DFT results

When aluminum silicon oxynitride glass (Al0.89Si0.11O0.745N0.54) is calculated with r²SCAN+rVV10 (remark: a learned potential made the glass), the vibrational entropy at 300 K is 1.48 k_B per atom and the ZPE is 94.7 meV atom⁻¹.

When tetragonal SrAu₂S₂ (strontium gold sulfide) (I4₁/amd) is calculated with r²SCAN+rVV10, the S_vib(50 K) is 47.5 J/(mol K), the S_vib(100 K) is 96.5 J/(mol K), the S_vib(200 K) is 164.5 J/(mol K), the S_vib(298 K) is 209.5 J/(mol K), the S_vib(600 K) is 293.5 J/(mol K) and the S_vib(1000 K) is 356.5 J/(mol K).